[HSE] tetragonal Mo₂IrSi₃ (space group P4/mmm) (remark: doubtful: it includes the strain energy of another functional's geometry): formation energy = -0.2 eV/atom
[r2SCAN+rVV10] monoclinic C₁₇H₂₀Br₂O (space group P2₁): electrons per atom (filled shells, Br 4p) = 5.1, band centre from the valence band top (filled shells, Br 4p) = -2.33 eV
[r²SCAN] tetragonal VWPd₄ (space group P4/mmm): bulk modulus = 198 GPa
[PBEsol with spin–orbit coupling] orthorhombic BaAu (space group Pnma): phonon-limited resistivity at 300 K = 59 μΩ cm
[r2SCAN with HSE06 band edges] Ti₂AlN contact on c-BN(110) (remark: this method failed its lab check): electron barrier = 3.28 eV, hole barrier = 2.51 eV
[HSE] In4N2PAs (space group R3m): formation energy = 0.1 eV/atom
[r2SCAN with spin–orbit coupling] orthorhombic La₃Co₂Ge₂ (space group Immm): spin magnetisation = 0.15 T
[HSE] BiV5O10 (space group C2/m): calculated band gap = 0.9 eV
[r2SCAN+rVV10] monoclinic RhZn₃Sb₃ (space group Pm): formation energy = -0.2 eV/atom
[r²SCAN] rhombohedral Li₄SrP₂ (space group R-3m): electrons per atom (filled shells, P 3p) = 4.9, band centre from the valence band top (filled shells, P 3p) = -1.48 eV
[HSE06 with spin–orbit coupling] trigonal BaCaCr₂O₈ (space group P-3m1), hole transport: Seebeck coefficient at 600 K (doping 1e+18 per cm³) = 736 μV/K, Seebeck coefficient at 600 K (doping 1e+19 per cm³) = 538 μV/K, Seebeck coefficient at 600 K (doping 1e+20 per cm³) = 340 μV/K, Seebeck coefficient at 600 K (doping 1e+21 per cm³) = 148 μV/K
[r2SCAN+rVV10 shifted to the HSE06 gap] triclinic C₉H₆N₃O₇Tb (space group P-1): refractive index at 589 nm (at 10° from a) = 1.63, refractive index at 589 nm (at 40° from c) = 1.92, refractive index at 589 nm (at 31° from b) = 2.02
[r2SCAN+SOC] monoclinic K₂H₂Se (space group C2/c): volume = 23 Å³/atom
[ensemble Monte Carlo (on r2SCAN's valleys corrected by HSE06)] tetragonal Cd₂ZnBeS₄ (space group I-4), bands: hse06, direction: fastest, kelvin: 300, field: 100, length: 50: maximum drift velocity of electrons = 1.93 10⁷ cm/s, field at which electrons reach 90% of their maximum velocity = 72 kV/cm, field at the electrons' peak velocity = 96 kV/cm, fall of the electrons' velocity between the field of its maximum and twice that field = 32 %, drift velocity of electrons at 100 kV/cm = 1.93 10⁷ cm/s, mean energy of electrons at 100 kV/cm = 0.420 eV
[r²SCAN] NaLiTiN2 (space group C2/m): electron density of states mass = 1.8 m_e, effective density of conduction states at 300 K = 6.2e+19 per cm³, distance to the next conduction band = 0.68 eV, hole mass = 1.5 m_e, hole density of states mass = 7.1 m_e, effective density of valence states at 300 K = 4.7e+20 per cm³
[r²SCAN] rhombohedral Pu₆TaO₁₂ (space group R-3) (remark: the magnetic order is undecided): net magnetic moment = 1.5 μB/atom
[HLE17] monoclinic CsK₂Co₃Se₆ (space group C2/m) (remark: doubtful): mean electron effective mass = 0.48 m_e
[r2SCAN with HSE06 band edges] Ca2Sb2O7 (space group Imma), F on O's site, site 8h at 0 0.09 0.27, in the growth that favours it most: formation energy with Fermi level in mid gap = -0.51 eV
[HSE] triclinic C₁₆H₃₈Cl₂CuN₆O₈ (space group P-1): calculated least direct gap = 4.16 eV
[r²SCAN] CaF2 (space group Pnma): distance to the next valence band = 0.00 eV
[rVV10] hexagonal TiWS₂Te₂ (space group P-6m2), +1% uniaxial strain along [11-20]: lowest optical phonon at the zone centre (negative if imaginary) = 28.20 cm⁻¹
[HSE06+BSE] α-CF4 (space group C2/c), at 2 GPa: binding energy of the lowest direct exciton = 3.377 eV, energy of the lowest bright exciton = 9.930 eV, refractive index at 589 nm with excitons = 1.380
[r²SCAN] Ag2ZnSiSe4 (space group I-4): elastic constant (C11) = 77.4 GPa, elastic constant (C12) = 50.8 GPa, elastic constant (C13) = 50.4 GPa, elastic constant (C33) = 66.2 GPa, elastic constant (C44) = 17.4 GPa, elastic constant (C66) = 24.8 GPa
[r²SCAN] tetragonal NaLiRaSnSe₄ (space group I-4), -0.8% biaxial strain in the (001) plane: median energy of the optical transitions = 5.765 eV, energy relative to the unstrained cell = 0.745 meV/atom, mean in-plane stress, positive in tension = -0.514 GPa